Q: What does r²SCAN+U give for HfTi2O5 (C2/m, monoclinic)?
A: The formation energy per atom is -3.35 eV per atom.

Q: What does r2SCAN meta-GGA give for Ba2AuScO6 (R-3m, rhombohedral)?
A: The formation energy per atom is -2.29 eV per atom.